{"formula": "TiTaWCo9 intermetallic", "sg": "P4mm, No. 99", "xc": "EAM (force field)", "unit cell volume [Å³]": 149.0, "number of formula units Z": 1, "volume per atom [Å³]": 12.42}
{"formula": "titanium ruthenium oxide Ti2RuO5", "sg": "Cc, No. 9", "xc": "r²SCAN+U", "unit cell volume (Z = 4) [Å³]": 336.3}